Calculated properties

MnV2S6 (C2/m) / r2SCAN+rVV10 / exfoliation energy (E_exf): 20.8 meV Å⁻² / E_exf per atom: 65 meV per atom / exfoliation energy relative to a lower-energy bulk stacking: 22.5 meV Å⁻² / N(EF) of the monolayer: 0.12 per eV per atom / valence–conduction band overlap in the monolayer: 0.05 eV
LiSc2Te4 (R-3m) / r2SCAN+rVV10 / exfoliation energy (E_exf): 22.4 meV Å⁻² / exfoliation energy excluding the vdW contribution: 7.6 meV Å⁻²
SiNF (Pmn2_1) / r2SCAN+rVV10 / exfoliation energy (E_exf): 25.6 meV Å⁻² / E_exf per atom: 59 meV per atom / monolayer ionization potential: 8.52 eV / depth of the monolayer conduction band minimum below the vacuum level: 2.54 eV / out-of-plane distance between a layer's outermost nuclei: 4.29 Å
UZr2Se6 (P-31m) / r2SCAN+rVV10 / exfoliation energy (E_exf): 17.8 meV Å⁻² / E_exf per atom: 79 meV per atom / monolayer ionization potential: 5.43 eV
NiV2F12 (R-3) / r2SCAN+U+rVV10 / exfoliation energy (E_exf): 14.7 meV Å⁻²
InSeBr (C2/m) / r2SCAN+rVV10 / exfoliation energy (E_exf): 12.6 meV Å⁻² / E_exf per atom: 63 meV per atom / monolayer ionization potential: 6.82 eV / depth of the monolayer conduction band minimum below the vacuum level: 4.17 eV
CoTeSe (P3m1) / r2SCAN+rVV10 / exfoliation energy (E_exf): 35.5 meV Å⁻² / E_exf per atom: 132 meV per atom / E_exf (unrelaxed layer): 43.0 meV Å⁻² / N(EF) of the monolayer: 0.45 per eV per atom / vacuum level difference between the two sides of the monolayer: 0.62 eV
Er(OH)2Cl (P2_1/m) / r2SCAN+rVV10 (remark: 4f levels left out) / exfoliation energy (E_exf): 50.6 meV Å⁻² / E_exf per atom: 91 meV per atom / monolayer ionization potential: 7.62 eV / depth of the monolayer conduction band minimum below the vacuum level: 2.60 eV / out-of-plane distance between a layer's outermost nuclei: 5.29 Å
LiV3Cl8 (R-3m) / r2SCAN+U+rVV10 / exfoliation energy (E_exf): 12.8 meV Å⁻² / E_exf per atom: 48 meV per atom / monolayer WF: 6.03 eV / net magnetisation M of the isolated layer: 8 μB per formula unit
PbAc2Br2 (R-3m) / r2SCAN+rVV10 / exfoliation energy (E_exf): 11.2 meV Å⁻² / E_exf per atom: 44 meV per atom / exfoliation energy relative to a lower-energy bulk stacking: 15.5 meV Å⁻²
Sr2TeAt2 (P-3m1) / r2SCAN+rVV10 / exfoliation energy (E_exf): 11.1 meV Å⁻² / E_exf per atom: 44 meV per atom / exfoliation energy relative to a lower-energy bulk stacking: 11.3 meV Å⁻²
InSe3 (P1) / r2SCAN+rVV10 / exfoliation energy (E_exf): 18.5 meV Å⁻² / E_exf per atom: 79 meV per atom / vacuum level difference between the two sides of the monolayer: 0.08 eV / out-of-plane distance between a layer's outermost nuclei: 4.96 Å / bulk interlayer spacing: 6.65 Å
Na2ReBr6 (R-3) / r2SCAN+rVV10 / exfoliation energy (E_exf): 11.7 meV Å⁻²
EuUI6 (C2/c) / r2SCAN+rVV10 / exfoliation energy (E_exf): 10.6 meV Å⁻² / E_exf per atom: 68 meV per atom / exfoliation energy relative to a lower-energy bulk stacking: 11.2 meV Å⁻²
Pt2Se3S (P-3m1) / r2SCAN+rVV10 / exfoliation energy (E_exf): 21.9 meV Å⁻² / E_exf per atom: 85 meV per atom / monolayer ionization potential: 6.09 eV
MgNiI4 (P2/m) / r2SCAN+U+rVV10 / exfoliation energy (E_exf): 13.1 meV Å⁻² / E_exf per atom: 62 meV per atom / monolayer ionization potential: 6.36 eV